DFT results

At the DFT-r2SCAN level, CaYSe2 (calcium yttrium selenide) (R-3m) (under biaxial strain of +4.5% in the (0001) plane) shows a reflectance at 589 nm of 7.319 %, a real refractive index (589 nm) of 1.305, a 589 nm extinction coefficient of 0.565, a real refractive index (193 nm) of 2.329 and a 193 nm extinction coefficient of 1.934. According to DFT-r2SCAN, Ti3Pb intermetallic (Pm-3m) (remark: doubtful: two programs disagree under PBEsol) has a reflectance at 589 nm of 55.63 %, a real refractive index (589 nm) of 3.092, a 589 nm extinction coefficient of 3.337 and a real refractive index (193 nm) of 1.589. According to DFT-PBEsol, InAg3Ga4S8 (indium silver gallium sulfide) (P4/m) has a reflectance at 589 nm of 31.54 %, a real refractive index (589 nm) of 3.451, a 589 nm extinction coefficient of 0.595, a real refractive index (193 nm) of 1.983 and a 193 nm extinction coefficient of 1.943. At the MS0 level, As3Bi4Ga8Sb (P3m1) shows a reflectance at 589 nm of 46.60 %, a real refractive index (589 nm) of 4.649, a 589 nm extinction coefficient of 1.706, a real refractive index (193 nm) of 0.940 and a 193 nm extinction coefficient of 2.297. According to DFT-PBEsol, NbZr2TiN2 (niobium zirconium titanium nitride) (Amm2) (constrained to the HfZr2TiN2 lattice) has a reflectance at 589 nm of 52.21 %, a real refractive index (589 nm) of 3.371, a 589 nm extinction coefficient of 3.018, a real refractive index (193 nm) of 1.703 and a 193 nm extinction coefficient of 2.152. At the vdW-DF2 level, K2MoF6 (potassium molybdenum fluoride) (P-3m1) shows a reflectance at 589 nm of 5.702 %, a real refractive index (589 nm) of 1.627, a 589 nm extinction coefficient of 0.001, a real refractive index (193 nm) of 1.508 and a 193 nm extinction coefficient of 0.667. According to DFT (LDA), Pd5AgP (P4/mmm) has a reflectance at 589 nm of 57.77 %, a real refractive index (589 nm) of 2.610, a 589 nm extinction coefficient of 3.419, a real refractive index (193 nm) of 1.464 and a 193 nm extinction coefficient of 1.492. At the DFT-PBEsol level, PdPt2AgO6 (palladium platinum silver oxide) (Cmmm) shows a reflectance at 589 nm of 39.55 %, a real refractive index (589 nm) of 3.554, a 589 nm extinction coefficient of 1.667, a real refractive index (193 nm) of 1.512 and a 193 nm extinction coefficient of 1.433. According to revTPSS, Ti3Nb3Pb2 intermetallic (R32) (remark: doubtful) has a reflectance at 589 nm of 56.05 %, a real refractive index (589 nm) of 3.253, a 589 nm extinction coefficient of 3.394, a real refractive index (193 nm) of 1.767 and a 193 nm extinction coefficient of 2.417. At the DFT-r2SCAN level, Ba2RuCoO6 (Fm-3m) (remark: doubtful) shows a reflectance at 589 nm of 20.05 %, a real refractive index (589 nm) of 2.137, a 589 nm extinction coefficient of 0.922, a real refractive index (193 nm) of 1.330 and a 193 nm extinction coefficient of 0.592. At the DFT (LDA) level, FeV2Si2 (iron vanadium silicide) (P4/mbm) shows a reflectance at 589 nm of 47.50 %, a real refractive index (589 nm) of 2.944, a 589 nm extinction coefficient of 2.622, a real refractive index (193 nm) of 2.540 and a 193 nm extinction coefficient of 1.683.